Simulation summary

According to DFT (r2SCAN), Hf3Pd2In3 [P-62m] (remark: the crystal is unstable) has an energy given off on taking up solid Mg of 0.54 eV per Mg atom.